Calculated properties

Calculations on Co₇Ba₆F₂₆ [#8] with HSE06 yield a calculated min. direct gap of 4.78 eV.
With HSE06, we obtain for Be₄GeTe₅ [#156] a calculated min. direct gap of 1.52 eV.